Crystal & Symmetry & Case & Method & Result \\
\hline
tetragonal CoCuSn$_4$ & P4/mmm & - & PET-OMat-S (machine-learned potential) & volume 21.2 Å³/atom \\
hexagonal La$_3$BiN & P6$_3$/mmc & - & r2SCAN+rVV10 & magnetisation 0.049 T; spin polarisation at Fermi level -36 % \\
orthorhombic Ti$_6$ZnAl$_5$ & Cmmm & - & r²SCAN & mean Bader charge (Ti) 0.81 e; mean Bader charge (Zn) -1.21 e; mean Bader charge (Al) -0.73 e \\
rhombohedral Ba$_2$InBiO$_6$ & R$\bar{3}$ & - & r²SCAN & lowest optical phonon at the zone centre (negative if imaginary) 30.09 cm⁻¹ \\
rhombohedral SrPdPtSn & R3m & - & r²SCAN & reflectance (450 nm) 39 %; reflectance (550 nm) 51 %; reflectance (633 nm) 59 %; reflectance (650 nm) 61 % \\
tetragonal samarium oxychloride & P4/nmm & holes & r2SCAN+SOC & highest power factor over relaxation time (300 K) 28 ×10¹⁰ W/(m K² s); highest power factor over relaxation time (600 K) 51 ×10¹⁰ W/(m K² s); highest power factor over relaxation time (900 K) 62 ×10¹⁰ W/(m K² s) \\
triclinic Na$_8$Sn$_4$O$_{11}$ & P1 & - & r²SCAN & electrons per atom (filled shells, Sn 5s) 0.8; band centre from the valence band top (filled shells, Sn 5s) -7.46 eV; electrons per atom (filled shells, Sn 5p) 1.1; band centre from the valence band top (filled shells, Sn 5p) -4.75 eV; electrons per atom (filled shells, O 2p) 5.1; band centre from the valence band top (filled shells, O 2p) -3.52 eV \\
Ag2HgSnTe3S & Cm & - & r2SCAN+rVV10 & mean electron mass 0.12 m_e \\
YAgSb2 & P4/nmm & - & r²SCAN & colour CIELAB (L*) 73; colour CIELAB (a*) 2; colour CIELAB (b*) 0.00; colour CIELAB (C*) 2 \\
triclinic NiAsO$_3$ & P1 & - & r2SCAN+U & Curie Weiss temperature -32 K \\
tetragonal TaCoAu$_2$ & P4mm & - & r²SCAN & states at the Fermi level 0.59 per eV per atom \\
Rb2Te5 & C2/m & electrons & HSE06+SOC & highest power factor over relaxation time (300 K) 32 ×10¹⁰ W/(m K² s); highest power factor over relaxation time (600 K) 72 ×10¹⁰ W/(m K² s); highest power factor over relaxation time (900 K) 100 ×10¹⁰ W/(m K² s) \\